DFT results

Calculations on tetragonal Sr3Pb2O7 [#139] with HSE06 yield a unit cell volume of 374.9 Å³ and a number of formula units Z of 2.

Calculations on tetragonal K16Hg5Te8 [#123] with r2SCAN yield a unit-cell volume (Z = 1) of 1127 Å³.